Simulation summary

| Compound | Symmetry | Theory | Calculated gap of one spin [eV] |
|---|---|---|---|
| KLi4Ag3Cl12 | Im-3, #204 | HSE06 | 2.27 |
| K3Ag2NiCl8 | P-3m1, #164 | HSE06 | 3.41 |
| BaNbV2O8 | C2/m | HSE06 | 4.51 |